Calculated properties

Task: estimate the rev-vdW-DF2 result for Mo4S3Te5 (Pm, No. 6).
Answer: cell volume V 273.0 Å³, number of formula units Z 1 and volume per atom 22.75 Å³

Task: estimate the SevenNet-l3i5 (machine-learned potential) result for LaBr2Cl (Cmcm) (remark: doubtful: it relaxed to a cell whose proportions differ from the given one's by over 8%).
Answer: unit cell volume 581.6 Å³ and number of formula units Z 4

Task: estimate the r2SCAN+rVV10 result for LiCrS2 (P-3m1, No. 164).
Answer: cell volume (4 atoms) 61.96 Å³

Q: What does r2SCAN give for CaSiF6 (R-3, No. 148)?
A: The cell volume (hexagonal axes) is 324.0 Å³ and the number of formula units Z is 3.

Task: estimate the r2SCAN+U result for Lu2NiO5 (Pbam, No. 55).
Answer: cell volume V 372.8 Å³ and number of atoms in the cell 32

Q: What does r2SCAN give for Fe3Rh2Ir4 (C2/m, No. 12)?
A: The cell volume is 243.0 Å³, the number of atoms in the cell is 18 and the volume per atom is 13.50 Å³.

Q: What does r2SCAN give for Cs6Cr7Te10 (Amm2, No. 38)?
A: The volume of the unit cell (Z = 2) is 1752 Å³.

Q: What does r2SCAN give for WCo2B4 (Immm, No. 71)?
A: The cell volume is 113.7 Å³ and the number of atoms in the cell is 14.

Task: estimate the PET-MAD-S 1.6 (machine-learned potential) result for Si2CGe (Pmn2_1, No. 31).
Answer: cell volume V (8 atoms) 117.9 Å³

Q: What does r2SCAN give for Ir4PdAuZn6 (I4/mmm, No. 139)?
A: The unit-cell volume (24 atoms) is 333.2 Å³.

Q: What does r2SCAN give for CaYPd2 (P4/mmm, No. 123)?
A: The unit cell volume (Z = 1) is 86.79 Å³.

Q: What does PET-OMat-S (machine-learned potential) give for Mn2CdSi (P4/mmm, No. 123)?
A: The cell volume (4 atoms) is 56.12 Å³.

Q: What does SevenNet-l3i5 (machine-learned potential) give for Fe3Co (Cmmm, No. 65)?
A: The unit-cell volume is 89.39 Å³ and the number of formula units Z is 2.

Task: estimate the r2SCANh result for Ca2Se3 (P-1, No. 2).
Answer: unit-cell volume 132.4 Å³ and number of atoms in the cell 5

Task: estimate the HSE06 result for Mn4ZnAl (Cmmm).
Answer: volume of the conventional unit cell (12 atoms) 135.6 Å³ and volume per atom 11.30 Å³

Q: What does r2SCAN give for Ni3ZnB2 (P6_222, No. 180)?
A: The cell volume V is 171.5 Å³, the number of atoms in the cell is 18 and the volume per atom is 9.530 Å³.

Q: What does optB86b-vdW give for Fe2Co (Fmmm, No. 69)?
A: The unit cell volume (12 atoms) is 134.2 Å³.

Q: What does SevenNet-l3i5 (machine-learned potential) give for BaAg2Ga3 (P6/mmm, No. 191)?
A: The unit-cell volume (6 atoms) is 135.3 Å³.

Q: What does r2SCAN give for Sr3Si2As4 (C2/c, No. 15)?
A: The volume of the unit cell is 976.3 Å³ and the number of formula units Z is 4.

Q: What does r2SCAN+rVV10 give for Y6Ge3TeSe2 (C2/m, No. 12)?
A: The unit cell volume is 616.8 Å³ and the number of formula units Z is 2.

Task: estimate the LDA result for InTe (C2/m, No. 12).
Answer: volume of the conventional unit cell 240.8 Å³ and number of atoms in the cell 8

Task: estimate the HSEsol result for beta-GeTe.
Answer: unit-cell volume (Z = 4) 204.8 Å³

Task: estimate the r2SCAN result for Ag9Si2O8(NO3) (P1, No. 1).
Answer: cell volume V (Z = 1) 318.8 Å³

Task: estimate the r2SCAN result for CaIn4Sb2 (R-3m, No. 166).
Answer: unit-cell volume (hexagonal axes, 21 atoms) 587.9 Å³

Q: What does r2SCAN+D3 give for YAuGe (P6_3mc, No. 186)?
A: The volume of the unit cell (6 atoms) is 123.4 Å³.

Task: estimate the r2SCAN result for Ca5SiO4(AsO4)2 (P212121).
Answer: unit cell volume (80 atoms) 1101 Å³ and volume per atom 13.76 Å³

Task: estimate the r2SCAN+rVV10 result for lautite (CuAsS).
Answer: conventional cell volume 228.1 Å³ and number of formula units Z 4

Task: estimate the PBE result for BiSbSe3 (Immm, No. 71).
Answer: cell volume (Z = 4) 554.4 Å³

Task: estimate the HSE06 result for AuCu (Pm-3m, No. 221).
Answer: unit cell volume (2 atoms) 29.58 Å³ and volume per atom 14.79 Å³

Task: estimate the RPBE result for CaCu5-type SrCu5 (P6/mmm, No. 191).
Answer: volume of the conventional unit cell 102.9 Å³, number of atoms in the cell 6 and volume per atom 17.15 Å³

Q: What does rev-vdW-DF2 give for Na2Co3F8 (R-3m, No. 166)?
A: The conventional cell volume (hexagonal axes, Z = 3) is 509.2 Å³.

Q: What does r2SCAN give for Zn6O5 (P-1, No. 2)?
A: The volume of the unit cell (22 atoms) is 271.7 Å³ and the volume per atom is 12.35 Å³.